When Sb₂Sn₂Zn (C2/m, #12) is calculated with r2SCAN+rVV10, the unit-cell volume (20 atoms) is 640.4 Å³ and the volume per atom is 32.02 Å³. When BiMg₂N₄Sb (I-4m2, #119) is calculated with MACE-MPA-0 (machine-learned potential), the unit cell volume is 208.0 Å³, the number of atoms in the cell is 16 and the volume per atom is 13.00 Å³.